Simulation summary

Q: What does r2SCAN+rVV10 give for CsPHSe$_{3}$ (space group C2/m, #12)?
A: The mean electron effective mass is 0.46 electron masses.

Q: What does r2SCAN+rVV10 give for Bi$_{2}$MgTe$_{4}$ (space group R$\bar{3}$m, #166)?
A: The mean electron effective mass is 0.26 electron masses.

Task: estimate the r2SCAN result for CdPtF6 (space group P-31c).
Answer: mean electron effective mass 1.90 electron masses

Task: estimate the LDA result for GaAl$_{3}$Sb$_{3}$As (space group Pm, #6).
Answer: mean electron effective mass 0.06 electron masses

Task: estimate the r2SCAN+rVV10 result for Ba5Bi2O2 (space group P4/mmm).
Answer: mean electron effective mass 0.26 electron masses

Q: What does MS-PBEl give for Li$_{4}$CaSb$_{2}$ (space group R$\bar{3}$m, #166)?
A: The mean electron effective mass is 0.37 electron masses.

Q: What does r2SCAN+D3(BJ)-ATM give for MgHg2ZnS4 (space group R3m)?
A: The mean electron effective mass is 0.13 electron masses.

Task: estimate the r2SCAN+D3(BJ) result for C$_{6}$H$_{10}$Cl$_{4}$N$_{4}$Pt (space group P$\bar{1}$, #2) (at a pressure of 0.5 GPa).
Answer: mean electron effective mass 2.59 electron masses

Task: estimate the r2SCAN+rVV10 result for BiPbF$_{7}$ (space group P$\bar{1}$, #2).
Answer: mean electron effective mass 0.93 electron masses

Q: What does r2SCAN+rVV10 give for C$_{2}$H$_{6}$O$_{2}$S (space group Cmcm, #63)?
A: The mean electron effective mass is 0.78 electron masses.

Task: estimate the rev-vdW-DF2 result for trippkeite copper(II) metaarsenite (+1.5% (110) biaxial strain, out-of-plane dimension fixed) (remark: doubtful).
Answer: mean electron effective mass 2.50 electron masses

Task: estimate the r2SCAN result for KTaB$_{2}$O$_{6}$ (space group Pmn2$_{1}$, #31).
Answer: mean electron effective mass 1.30 electron masses

Task: estimate the r2SCAN+rVV10 result for lorandite (TlAsS$_{2}$).
Answer: mean electron effective mass 0.64 electron masses

Task: estimate the r2SCAN result for Ba$_{3}$Y$_{2}$O$_{6}$ (space group I4/mmm, #139).
Answer: mean electron effective mass 1.30 electron masses

Task: estimate the r2SCAN result for LaScAl$_{2}$O$_{6}$ (space group P4/mmm, #123) (+0.75% shear deformation between [100] and [001]).
Answer: mean electron effective mass 0.80 electron masses

Q: What does r2SCAN+rVV10 give for C$_{6}$H$_{8}$CaO$_{7}$ (space group C2/m, #12)?
A: The mean electron effective mass is 6.00 electron masses.